Calculated properties

According to rigid-ion Morse (force field), MnAl2TiO6 in R3 (remark: not the ground state) has a conventional cell volume (hexagonal axes) of 289.9 Å³ and a number of formula units Z of 3.
According to r²SCAN-L, AuTeI in P21/c has a conventional cell volume (Z = 4) of 423.2 Å³ and a volume per atom of 35.27 Å³.
According to DFT-PBEsol, K4BrCl3 in Imm2 has a conventional cell volume of 625.6 Å³ and a number of atoms in the cell of 16.
According to SevenNet-0 (machine-learned potential), the yttrium scandium telluride YScTe2 in R-3m has a conventional cell volume (hexagonal axes, Z = 3) of 330.0 Å³ and a volume per atom of 27.50 Å³.
At the DFT-PBEsol level, GaBN2 in R3m shows a conventional cell volume (hexagonal axes, Z = 3) of 102.7 Å³ and a volume per atom of 8.560 Å³.
At the DFT-r2SCAN level, CdHg5Se3Te3 in P3m1 shows a conventional cell volume of 389.9 Å³ and a number of atoms in the cell of 12.
According to DFT-PBEsol, the tantalum tungsten nitride TaWN2 in Cm has a conventional cell volume (16 atoms) of 195.2 Å³.
According to rev-vdW-DF2, SO2 in Aea2 has a conventional cell volume of 207.2 Å³ and a number of formula units Z of 4.
At the HSE12s level, the yttrium platinum boride YPt3B2 in P6/mmm shows a conventional cell volume of 83.41 Å³ and a number of atoms in the cell of 6.
At the optB86b-vdW level, Mg3ZnS4 in R-3m shows a conventional cell volume (hexagonal axes) of 413.8 Å³, a number of atoms in the cell of 24 and a volume per atom of 17.24 Å³.
At the DFT-r2SCAN level, Ni3As2Se2 in C2/m shows a conventional cell volume (Z = 2) of 221.9 Å³ and a volume per atom of 15.85 Å³.
According to DFT-r2SCAN, the tantalum bismuth hydride TaBi7H2 in C2/m has a conventional cell volume (Z = 8) of 2363 Å³.
According to rigid-ion Morse (force field), ZrSnSi2O8 in Cm has a conventional cell volume of 581.3 Å³, a number of formula units Z of 2 and a volume per atom of 24.22 Å³.
According to PET-OMAD-S (machine-learned potential), the strontium palladium silicide SrPdSi3 in I4mm has a conventional cell volume (10 atoms) of 181.8 Å³.
At the DFT-PBE level, BaSO4 in Pnma shows a conventional cell volume (Z = 4) of 362.4 Å³.
At the vdW-DF-cx level, WHfS3Se in P3m1 shows a conventional cell volume (Z = 1) of 119.0 Å³.
According to PET-OMAD-S (machine-learned potential), the ruthenium tin silicide Ru4SnSi3 in R3 has a conventional cell volume (hexagonal axes) of 334.7 Å³, a number of formula units Z of 3 and a volume per atom of 13.95 Å³.
According to DFT-r2SCAN, beta-MoB in Cmcm has a conventional cell volume of 82.40 Å³ and a number of atoms in the cell of 8.
At the SevenNet-0 (machine-learned potential) level, the lanthanum scandium bismuth antimonide La2Sc2BiSb in I4mm shows a conventional cell volume (Z = 2) of 356.0 Å³.
At the DFT-PBEsol level, the lanthanum gold zinc arsenide LaAuZnAs2 in P3m1 shows a conventional cell volume of 109.8 Å³ and a number of formula units Z of 1.
According to HISS+SOC, CrV3 intermetallic in P4/nmm has a conventional cell volume of 99.64 Å³ and a number of formula units Z of 2.
At the DFT-r2SCAN level, 2-MnP4 in P-1 shows a conventional cell volume of 145.0 Å³ and a number of atoms in the cell of 10.
At the DFT-PBEsol level, Co2CuIn2 in I4/mmm shows a conventional cell volume of 146.0 Å³, a number of atoms in the cell of 10 and a volume per atom of 14.60 Å³.
At the DFT-r2SCAN level, SrCu2GaSn intermetallic in Imm2 shows a conventional cell volume of 204.1 Å³ and a number of formula units Z of 2.
According to r²SCAN+rVV10, C8H16CuN2O5 in Pmmn has a conventional cell volume (Z = 2) of 495.4 Å³ and a volume per atom of 7.740 Å³.
At the PET-OMat-S (machine-learned potential) level, Ta6Mo intermetallic in I4/mmm shows a conventional cell volume (Z = 2) of 249.8 Å³ and a volume per atom of 17.84 Å³.
At the DFT-PBEsol level, Sr4MgO5 in I4/mmm shows a conventional cell volume of 312.7 Å³, a number of formula units Z of 2 and a volume per atom of 15.63 Å³.
At the DFT-PBE level, PdBi2 intermetallic in I4/mmm shows a conventional cell volume of 152.9 Å³, a number of formula units Z of 2 and a volume per atom of 25.49 Å³.
At the SevenNet-l3i5+D3(BJ) (machine-learned potential) level, Na2CaH2Cl2 in P4/mmm shows a conventional cell volume of 164.2 Å³, a number of formula units Z of 1 and a volume per atom of 23.46 Å³.
At the DFT-r2SCAN level, TiZn3 in Pmmn shows a conventional cell volume (Z = 2) of 118.1 Å³.
At the DFT-r2SCAN level, La7Pt3 intermetallic in P63mc shows a conventional cell volume of 613.6 Å³, a number of atoms in the cell of 20 and a volume per atom of 30.68 Å³.
According to DFT-PBEsol, the niobium titanium silicide NbTiSi4 in F222 has a conventional cell volume (Z = 4) of 339.1 Å³ and a volume per atom of 14.13 Å³.